Calculations on dry ice (CO2) with BEEF-vdW yield a cell volume of 193.0 Å³, a number of formula units Z of 4 and a volume per atom of 16.09 Å³.
Calculations on Mg2Zn3S2SeTe2 in Cm with r²SCAN yield a unit cell volume of 500.4 Å³ and a number of formula units Z of 2.
Calculations on Mg4Mn3Ga3Ge2 in P-6m2 with r²SCAN yield a unit cell volume of 210.2 Å³ and a number of formula units Z of 1.
With GGA-PBEsol, we obtain for CdGe2O5 in P-1 a unit cell volume (Z = 2) of 180.3 Å³ and a volume per atom of 11.27 Å³.
With OFR2, we obtain for Cs2AgRhH6 in P-3m1 a unit cell volume of 173.2 Å³ and a number of formula units Z of 1.
Calculations on Sb2O3 in C2/c with r²SCAN yield a unit cell volume (Z = 4) of 337.2 Å³ and a volume per atom of 16.86 Å³.
With GGA-PBEsol, we obtain for stannite-type Cu2ZnGeS4 a volume of the unit cell (16 atoms) of 290.8 Å³.
Calculations on PbCd7Cl12F6 in P312 with HSE06+D3 yield a unit cell volume of 555.4 Å³ and a number of formula units Z of 1.
With rev-vdW-DF2, we obtain for Ge3As2Te6 in R-3m a cell volume V (hexagonal axes) of 903.2 Å³ and a number of formula units Z of 3.
Calculations on NbCu2Al in P4/mmm with GGA-PBEsol yield a unit cell volume (Z = 1) of 54.58 Å³ and a volume per atom of 13.65 Å³.
With r²SCAN, we obtain for PbHfH6 in R-3m a unit cell volume (hexagonal axes, Z = 3) of 216.8 Å³.
With EAM (force field), we obtain for MoPb2 in P6422 a unit cell volume (Z = 3) of 229.2 Å³ and a volume per atom of 25.47 Å³.
With HSEsol, we obtain for Y2ScZn in P4mm a volume of the unit cell (Z = 1) of 102.1 Å³.
Calculations on CsNaBi2Ti4O12 in Amm2 with SevenNet-0 (machine-learned potential) yield a conventional cell volume of 588.5 Å³ and a number of formula units Z of 2.
Calculations on B2SO6 in I4/m with r2SCAN+rVV10 yield a cell volume V of 401.0 Å³, a number of formula units Z of 4 and a volume per atom of 11.14 Å³.
Calculations on MnGeSi2N5 in P21/m with r2SCAN+rVV10 yield a volume of the conventional unit cell of 199.8 Å³, a number of atoms in the cell of 18 and a volume per atom of 11.10 Å³.
Calculations on BaNb2O6 in Pbam with GGA-PBEsol yield a cell volume (18 atoms) of 246.0 Å³.
Calculations on NbNiAs in Pnma with r²SCAN yield a unit cell volume (12 atoms) of 169.6 Å³ and a volume per atom of 14.13 Å³.
Calculations on Y2C2BrF in C2/m with r2SCAN+rVV10 yield a cell volume V of 422.2 Å³, a number of formula units Z of 4 and a volume per atom of 17.59 Å³.
With MACE-MPA-0+D3(BJ) (machine-learned potential), we obtain for In2S3 in Cc a volume of the conventional unit cell of 500.1 Å³, a number of atoms in the cell of 20 and a volume per atom of 25.00 Å³.
With r2SCAN+rVV10, we obtain for Nb5Si3 in I4/mcm a unit cell volume of 512.3 Å³ and a number of formula units Z of 4.
Calculations on 4H-Ag in P63/mmc with PET-OMat-S (machine-learned potential) yield a unit cell volume (4 atoms) of 71.33 Å³.
With r2SCAN+U, we obtain for Li5Mn2Fe3O10 in P-1 a unit cell volume (Z = 1) of 183.6 Å³ and a volume per atom of 9.180 Å³.
With PET-MAD-S 1.6 (machine-learned potential), we obtain for In2AlN3 in Cmc21 a unit cell volume (24 atoms) of 326.0 Å³ and a volume per atom of 13.58 Å³.
With r2SCAN+rVV10, we obtain for C12H16B2CaO6 in P-1 a unit cell volume of 666.7 Å³, a number of atoms in the cell of 74 and a volume per atom of 9.010 Å³.
Calculations on Ba3Co2FeO8 in P21/m with r2SCAN+U yield a unit cell volume of 391.2 Å³ and a number of atoms in the cell of 28.
With r²SCAN, we obtain for Ca5Pd in P-62m a cell volume V (Z = 1) of 201.3 Å³.
With GGA-PBEsol, we obtain for Re5Ag3 in Cmm2 a unit-cell volume of 246.8 Å³ and a number of atoms in the cell of 16.
With r²SCAN, we obtain for LaCdTl in P63/mmc a volume of the conventional unit cell (6 atoms) of 169.9 Å³ and a volume per atom of 28.32 Å³.
Calculations on WMoN2 in P63/mmc with AM05 yield a cell volume of 79.22 Å³, a number of formula units Z of 2 and a volume per atom of 9.902 Å³.
Calculations on Ga5NPAs3 in Cm with r²SCAN yield a unit cell volume of 390.4 Å³ and a number of formula units Z of 2.
Calculations on Sn3Si2GeO12 in P2 with rigid-ion Morse (force field) yield a unit cell volume of 273.8 Å³, a number of atoms in the cell of 18 and a volume per atom of 15.21 Å³.